DFT results

At the PBEsol, at 300 K with vibrations level, Al4NbCN4 in P3m1 shows a PBEsol volume at 300 K including vibrational effects of 10.77 A^3/atom.
At the PBEsol level, ScAuGe in P6$_{3}$mc, no. 186 (-4.5% biaxial strain parallel to (0001)) shows an out-of-plane strain ε$_{⊥}$ for the (0001) orientation of 4.520 %.
At the r2SCAN, of the electrons alone level, BeB$_{2}$Se$_{4}$ in Pc, no. 7 shows an optical refractive index of 2.628 and a birefringence of 0.068.
At the LDA level, a neutral vacancy on the Cu sublattice (site 2 of 2) in Cu$_{2}$ZnSnS$_{4}$ in I$\bar{4}$, no. 82 (32 atoms per supercell) shows a computed widest DOS gap near the Fermi level E$_{F}$ of 0.437 eV and a computed ε(lowest unoccupied) − ε(highest occupied) of 0.000 eV.